Computed values

palladium phosphide sulfide [Pbcn] by r2SCAN+rVV10 → conventional cell volume (24 atoms) 434.6 Å³, volume per atom 18.11 Å³
BS [Fm-3m] by rev-vdW-DF2 → conventional cell volume 85.44 Å³, number of formula units Z 4
Mg₄AgAl [I422] by BLYP+SOC → conventional cell volume (Z = 2) 260.6 Å³
TiHfCN [R3m] by SevenNet-l3i5 (machine-learned potential) → conventional cell volume (hexagonal axes) 132.9 Å³, number of atoms in the cell 12
LiDySe₂ [R3̄m] by PBEsol → conventional cell volume (hexagonal axes) 265.9 Å³, number of formula units Z 3
Mg₃PN [Pm3̄m] by r²SCAN → conventional cell volume 71.55 Å³, number of atoms in the cell 5
SrAgCuSiTe₄ [P3₁] by r²SCAN → conventional cell volume 742.8 Å³, number of atoms in the cell 24
Mn3Fe3Ni4 [P4/mmm] by MEAM (force field) → conventional cell volume (10 atoms) 116.9 Å³
FeNiB₂ [Pmmn] by r²SCAN → conventional cell volume 63.52 Å³, number of atoms in the cell 8, volume per atom 7.940 Å³
Ba₂Bi₂O₅ [Ima2] by r²SCAN → conventional cell volume 709.9 Å³, number of atoms in the cell 36, volume per atom 19.72 Å³
CaY2AlO [P4/mmm] by mBEEF → conventional cell volume (Z = 1) 108.0 Å³, volume per atom 21.61 Å³
Lu₃AlO₆ [R3̄] by HSE06 → conventional cell volume (hexagonal axes, 60 atoms) 745.8 Å³, volume per atom 12.43 Å³
Ge₁₁Si [P3m1] by SevenNet-0 (machine-learned potential) → conventional cell volume (Z = 1) 281.1 Å³
scandium orthoniobate [P4̄m2] by SCAN+rVV10 → conventional cell volume (Z = 1) 62.88 Å³
SrLuIO₆ [P3̄1c] by r²SCAN → conventional cell volume (Z = 2) 271.1 Å³
titanium(IV) oxysulfate [Pnma] by HSE06 → conventional cell volume 382.5 Å³, number of atoms in the cell 28